Simulation summary

Sc2AsTe (space group P6_3/mmc, #194) was studied in r2SCAN, where its vibrational entropy at 50 K equals 10.4 J/(mol K), its vibrational entropy at 100 K equals 40.8 J/(mol K), its vibrational entropy at 200 K equals 93.6 J/(mol K), its vibrational entropy at 298 K equals 130.0 J/(mol K), its vibrational entropy at 600 K equals 197.6 J/(mol K) and its vibrational entropy at 1000 K equals 248.0 J/(mol K).
Within r2SCAN, the Hf-Pd-Au compound HfPdAu (space group I4mm, #107) is found to have a hull distance of 0.0 meV atom⁻¹, an E_coh of 5.44 eV atom⁻¹, a DOS at the Fermi level of 0.33 per eV per atom, an unenhanced Sommerfeld coefficient γ of 2.37 mJ/(mol K²), a mass density of 15.21 g/cm3 and a formation energy with SOC of -0.827 eV atom⁻¹.
Within r2SCAN+rVV10, hafnium titanium oxide glass (Ti/(Hf+Ti) = 0.46) (remark: a learned potential made the glass) is found to have a vibrational entropy (300 K) of 2.27 k_B per atom and a phonon zero-point energy of 71.1 meV atom⁻¹.
AlHfSrOx glass (Al:Hf:Sr = 78:12:10) was studied in r2SCAN+rVV10 (remark: a learned potential made the glass), where its vibrational entropy (300 K) equals 1.86 k_B per atom and its phonon zero-point energy equals 84.5 meV atom⁻¹.
HgCd3O4 (space group Pmn21) was studied in r2SCAN, where its isochoric heat capacity CV at T = 50 K equals 62.4 J/(mol K), its isochoric heat capacity CV at T = 100 K equals 98.4 J/(mol K), its isochoric heat capacity CV at T = 200 K equals 148.8 J/(mol K), its isochoric heat capacity CV at T = 298 K equals 172.0 J/(mol K), its isochoric heat capacity CV at T = 600 K equals 192.0 J/(mol K) and its isochoric heat capacity CV at T = 1000 K equals 196.8 J/(mol K).
Within PBEsol+DMFT, the Mn-Co-Pt compound Mn9CoPt2 (space group P-3m1, #164) (remark: not the ground state) is found to have a Sommerfeld parameter γ of 108.35 mJ/(mol K²).
Within r2SCAN, Sc4PdIn3 (space group P4/mmm) is found to have a hull distance of 38 meV atom⁻¹, an E_coh of 4.06 eV atom⁻¹, a DOS at the Fermi level of 0.62 per eV per atom, an unenhanced Sommerfeld coefficient γ of 11.68 mJ/(mol K²) and a mass density of 6.15 g/cm3.
the lanthanum yttrium hafnium arsenide La2YHfAs4 (space group P2/m, #10) was studied in r2SCAN+rVV10, where its hull distance equals 20 meV atom⁻¹, its E_coh equals 5.62 eV atom⁻¹, its DOS at the Fermi level equals 0.23 per eV per atom, its unenhanced Sommerfeld coefficient γ equals 4.40 mJ/(mol K²), its mass density equals 6.98 g/cm3 and its formation energy with SOC equals -1.649 eV atom⁻¹.
Zr-Y-O-N glass (cation ratio Zr:Y = 64:36, N/(N+O) = 0.2) was studied in r2SCAN+rVV10 (remark: a learned potential made the glass), where its vibrational entropy (300 K) equals 2.39 k_B per atom and its phonon zero-point energy equals 64.9 meV atom⁻¹.
Within PBEsol+DMFT, the (010) surface of Pd2Ni3GeSi3 (space group Amm2) (5.4 Å film) is found to have a Sommerfeld parameter γ of 16.776 mJ/(mol K²).
La-Al-O-N glass (cation ratio La:Al = 56:44, N/(N+O) = 0.3) was studied in r2SCAN+rVV10 (remark: a learned potential made the glass), where its vibrational entropy (300 K) equals 2.57 k_B per atom and its phonon zero-point energy equals 66.7 meV atom⁻¹.
Within r2SCAN, harmonic, at constant volume, antiperovskite Ca3GeN is found to have a harmonic heat capacity CV at 298 K (r2SCAN) of 113.5 J/(mol K).